Computed values

RuN2 [Pnnm], (110) surface, ending in N over N and, on the other side, ending in N over 2 Ru / r²SCAN / mean surface excess energy per unit area: 1.38 J m⁻² / mean direction-averaged surface stress (tensile positive): -1.0 N/m
Zr5PdSb3 [P63/mcm], (10-10) surface / RPA, on RPBE's structures / adsorption energy of CO in the random phase approximation: -1.90 eV
Ba3SrMg8 intermetallic [P3m1], neutral point defect Sr_Ba (next to 1 Ba, 12 Mg and 3 Sr), cell size N_atoms = 36 / r²SCAN / mean radial shift ⟨Δr⟩ of the defect's first neighbours (negative if inward): -0.032 Å / maximum host-atom displacement Δr_max: 0.054 Å
AuCuGa intermetallic [P3m1] / r²SCAN / ΔH_f: -0.03 eV per atom
F-43m GaSb(100) on P-4m2 AlInAs2(001) [zincblende (100)], fit 4 / r2SCAN+rVV10 with HSE06 band edges (remark: not checked against measurements) / ΔE_v (GaSb relative to AlInAs2): 0.85 eV / ΔE_c (GaSb relative to AlInAs2): 0.06 eV
Mg4Al2CN6 [R-3m], temperature: 300 / Boltzmann equation in PET-MAD, on a structure that the potential relaxed and DFT didn't / MLIP-BTE fraction of phonon thermal conductivity arising from intermode tunneling at 300 K: 6.54 % / Γ_4ph/Γ_total of heat-carrying modes (300 K, BTE, ML potential): 13.3 % / phonon MFP at 50% of cumulative κ_L at 300 K from the Boltzmann transport equation with an MLIP: 9.4 nm / lattice contribution to the a-axis thermal conductivity at 300 K (MLFF + BTE): 9.33 W m⁻¹ K⁻¹ / κ_ph,b (300 K, MLIP + BTE): 9.33 W m⁻¹ K⁻¹ / c-axis lattice thermal conductivity at 300 K from the Boltzmann transport equation with a machine-learned potential: 5.20 W m⁻¹ K⁻¹
Mg8RhPd2 intermetallic [C2/m] / r²SCAN / 450 nm reflectance: 65 % / 550 nm reflectance: 62 % / 633 nm reflectance: 73 % / 650 nm reflectance: 74 %
Hf6IrIn2 intermetallic [P-62m] / r²SCAN / shortest Hf–Ir distance: 2.66 Å / shortest Hf–In distance: 3.02 Å